Calculated properties

With r2SCAN+rVV10, we obtain for orthorhombic Ag3Sn(100)/hexagonal niobium diboride (0001) a W_sep of 3.62 J/m², a shortest interatomic distance across the interface of 2.94 angstrom and a work function of the film minus that of the substrate of -0.14 eV.
With r2SCAN meta-GGA, we obtain for AlMn3Zr2 (P6_3/mmc, #194) (remark: metallic, and in good metals electrons carry most of the heat) a ratio of bulk to shear moduli (K/G) of 1.14, a longitudinal speed of sound of 5.64 km s⁻¹, a transverse wave speed cT of 3.58 km s⁻¹, a mean acoustic wave velocity of 3.94 km s⁻¹, a θ_Debye of 457 K and a minimum lattice thermal conductivity of 1.1 W/(m K).
Calculations on La3CuZn2 (P4/mmm) with r2SCAN meta-GGA yield a volume-normalized absorption cross section of a small nanosphere in water (400–700 nm) of 21 μm²/μm³ and a volume-normalized absorption cross section of a small nanosphere in water (700–1350 nm) of 5.7 μm²/μm³.
Calculations on AgRhCa2 (P4/mmm, #123) with r2SCAN meta-GGA yield a modulus of rigidity (G) of 26.4 GPa, a Young's modulus (Y) of 68.1 GPa, a Poisson ratio of 0.29, a volumetric mass density of 5.45 g/cm^3, a bulk modulus of 53.9 GPa and a universal anisotropy index (5G_V/GR + KV/KR − 6) of 0.12.
With r2SCAN+SOC, we obtain for holes in the valence band of WMg3O6 (R-3, #148) (remark: The holes are so heavy that they may hop rather than move in bands, which the calculation assumes) a Seebeck coefficient α for a doping density of 1e+18/cm³ at 600 K of 814 μV K⁻¹, a Seebeck coefficient α for a doping density of 1e+19/cm³ at 600 K of 616 μV K⁻¹, a Seebeck coefficient α for a doping density of 1e+20/cm³ at 600 K of 417 μV K⁻¹ and a Seebeck coefficient α for a doping density of 1e+21/cm³ at 600 K of 215 μV K⁻¹.
Calculations on electrons in the conduction band of AuRbI3 (C2/m, #12) with r2SCAN+SOC (remark: The undoped crystal's own electrons and holes change the coefficient by 10 μV/K or more up to 10¹⁸ per cm³ at 600 K and up to 10¹⁹ at 900 K, and the second set's often at heavier doping and lower temperature too. Those values hang on the gap, and on giving electrons and holes the same relaxation time. r2SCAN usually makes a gap too narrow. HSE06 gives these bands a gap of 0.79 eV) yield a maximum PF/τ at 300 K of 10 ×10¹⁰ W/(m K² s), a maximum PF/τ at 600 K of 18 ×10¹⁰ W/(m K² s) and a maximum PF/τ at 900 K of 25 ×10¹⁰ W/(m K² s).
With r2SCAN+rVV10, we obtain for C15H12AuNO2 (P-1) a splitting of the top two valence bands of 0.25 eV.
With r2SCAN+rVV10 with HSE06 band edges, we obtain for the 2D heterostructure bismuth oxychloride/germanium monosulfide (remark: this method failed a lab check: barrier for holes) an Ev(bottom layer) - Ev(top layer) of 2.69 eV.
Calculations on the platinum–SiGe(100) interface with r2SCAN with HSE06 band edges (remark: this method failed a lab check: a barrier's change between two contacts on one III–V crystal; this method failed a lab check: a barrier's change between two nitrides or other such compounds on Si or Ge) yield a ΦBn of 0.93 eV and a ΦBp of 0.10 eV.
With r2SCAN meta-GGA, we obtain for the (331) facet of SnZnMg (F-43m, #216) a surface energy of 0.8 J/m².
Calculations on InNiAu (F-43m, #216) with DFT (PBEsol) yield a lowest Γ-point phonon frequency excluding acoustic modes (imaginary reported as negative) of 125.1 cm^-1.
Calculations on AlB2P3 (P3m1, #156) (at 7.5 GPa) with r2SCAN meta-GGA yield a calculated energy gap of 0.0 eV.